DFT results

According to HSE06, a substitutional Al impurity at the Te site in monoclinic TeSeO₄ (Cc, monoclinic) has a (-/3-) charge transition level above the VBM of 2.88 eV and a (-/3-) charge transition level below the CBM of 1.31 eV.
At the MACE-MPA-0 (machine-learned potential) level, a neutral Ge interstitial in La2Au3Al4Ge (P-4m2) (30-atom cell, from the pure elements) shows a ΔE_f of 2.07 eV.
At the r²SCAN+rVV10 level, Mg(0001) [P6₃/mmc] grown on HfS₂(0001) [P3̄m1] shows a shortest nearest-neighbour distance across the interface of 2.54 Å and an interfacial dipole shift of -1.31 eV.
At the r²SCAN+rVV10 level, orthorhombic Sr₆TeS₄ (Cmcm, orthorhombic) shows an energy above the convex hull of 88 meV/atom, a cohesive energy of 4.50 eV/atom, a ρ of 3.90 g/cm³ and a formation energy E_f calculated with spin–orbit coupling (SOC) of -2.092 eV/atom.
At the r2SCAN level, rhombohedral Ca₄Au₃ (R3̄m, rhombohedral) shows an average net Bader charge per Ca atom of 1.34 e and an average net Bader charge per Au atom of -1.79 e.
At the r2SCAN level, monoclinic SrZrSi₂O₇ (C2, monoclinic) (remark: signs depend on the cell's orientation) shows a piezoelectric polarisation per unit strain, e34 of -0.73 C/m² and a piezoelectric polarisation per unit strain, e36 of -0.20 C/m².
At the r²SCAN+U level, orthorhombic terbium manganite (Pnma, orthorhombic) (T = 300 K) shows an a-axis phonon thermal conductivity κ_ph of 5.2 W/m·K, a lattice thermal conductivity along the b axis of 6.9 W/m·K and a lattice thermal conductivity along the c axis of 5.8 W/m·K.
At the r²SCAN + SOC level, holes in monoclinic lutetium titanate (C2/m, monoclinic) shows a S at carrier concentration 1e+18 cm⁻³ and T = 300 K of 622 uV/K, a S at carrier concentration 1e+19 cm⁻³ and T = 300 K of 425 uV/K, a S at carrier concentration 1e+20 cm⁻³ and T = 300 K of 240 uV/K and a S at carrier concentration 1e+21 cm⁻³ and T = 300 K of 108 uV/K.
According to r2SCAN, cubic LaYIn₂ (Fm3̄m, cubic) has a density of states at the Fermi level of 0.47 per eV per atom.
According to r2SCAN, monoclinic Sc₈MnZn₂ (C2/m, monoclinic) has a magnetic moment per atom of 0.00 μB per atom.
According to dielectric-dependent PBE0, amorphous B0.8Dy0.2O1.5 on 4H-SiC (remark: a learned potential made the glass; 4f levels left out) has a calculated band-gap energy of the gate insulator of 8.516 eV.
According to r²SCAN+U, monoclinic Ba₂LaWO₆ (C2/m, monoclinic) has an avg. spin mag. moment per W (own + induced) of 1 μ_B.
At the r²SCAN with HSE06 band edges level, a substitutional Pm impurity at the Zn site in tetragonal ZnGa₂SiAs₄ (I4̄2m, tetragonal) (growth conditions most conducive to defect formation) shows a formation energy ΔE_f with the Fermi level at the center of the bandgap of 2.77 eV.
At the r²SCAN+rVV10 level, tetragonal MgSnGeCl₆ (P4₂nm, tetragonal) shows a first-neighbor distance r(Mg–Cl) of 2.49 Å, a first-neighbor distance r(Ge–Cl) of 2.58 Å and a first-neighbor distance r(Sn–Cl) of 2.79 Å.
According to HSE06, with r²SCAN's spin-orbit correction, AuInSe2 (Fdd2) (light: 520, lifetime: 1, gap: HSE06, bands: semilocal) has a calculated band-gap energy (E_g) in the PV cell of 1.96 eV.
According to r2SCAN, tetragonal Ba₂AgAu₃Zn₄ (P4̄m2, tetragonal) has a first-neighbor distance r(Au–Zn) of 2.65 Å, a first-neighbor distance r(Ag–Zn) of 2.66 Å and a first-neighbor distance r(Ba–Ag) of 3.46 Å.
According to HSE06, tetragonal Be₂TeS (I4̄2d, tetragonal) has a high-frequency relative permittivity of 6.06, a real part of the refractive index of 2.46, a double refraction of 0.006, a sub-bandgap reflectance of 0.178 and an electronic polarizability α_e of 10.9 Å³ per formula unit.
At the r2SCAN level, a neutral Y vacancy in YIr2Si2 (I4/mmm) (Y-rich) shows an E_f (unrelaxed) of 4.42 eV and a change in total magnetization of 0.0 μ_B.
At the r²SCAN+rVV10 level, triclinic Ag₂Cu₂O₂(SeO₃) (P1̄, triclinic) shows a ΔH_f of -0.57 eV/atom.
According to r2SCAN, trigonal Sr₂PtZn₆ (P3̄m1, trigonal) has a real relative permittivity (n² − k²) at 633 nm of -14 and a dielectric loss factor ε″ at 633 nm wavelength of 16.
According to r2SCAN, tetragonal Mn₄Fe (I4/m, tetragonal) has a calculated band-gap energy of 0.00 eV.
According to r2SCAN, beta-BaMo₂TeO₉ has a highest polar LO phonon frequency of 946 cm⁻¹.
According to r²SCAN+rVV10, Bi₄Si₃O₁₂(110) [I4̄3d] grown on AlSb(110) [F4̄3m] has a work per unit area to separate the interface into two free surfaces of 0.65 J/m^2, a shortest nearest-neighbour distance across the interface of 1.73 Å and an interfacial dipole shift of -0.20 eV.
According to r2SCAN, Ti₅Al₂C₃ MAX phase has an rms atomic displacement of titanium per Cartesian direction at 0 K of 0.037 Å, an rms atomic displacement of aluminum per Cartesian direction at 0 K of 0.055 Å and an rms atomic displacement of carbon per Cartesian direction at 0 K of 0.050 Å.